Simulation summary

Compound	Space group	Method	Total spin moment [μB/formula unit]
Fe-Pt-Ni compound Fe6PtNi2	C2/m, no. 12	GGA-PBEsol	16.79
VFeNi14	P4/mmm	r²SCAN	10.83
BaTl2Se (barium thallium selenide)	P4/mmm, no. 123	r2SCAN+rVV10	0.00
K2ThIrO6 (potassium thorium iridium oxide)	Fm-3m, no. 225	r²SCAN	0.00
Mn16Be8AlSi23 (manganese beryllium aluminum silicide)	P4mm, no. 99	r²SCAN	0.00
cubic perovskite SrIrO3	Pm-3m	r²SCAN	0.00
Fe9Co7	Pm-3m	r²SCAN	38.55
LaBa2SbO6	C2/m, no. 12	r²SCAN	0.00